Calculated properties

| formula | symmetry | theory | result |
|---|---|---|---|
| Rb3Sc3NpS8 | #166 | DFT-HSE06 | calculated least direct gap 2.97 eV |
| C17H19ClN2O | P-1 | r2SCAN+rVV10 | formation energy -0.09 eV/atom |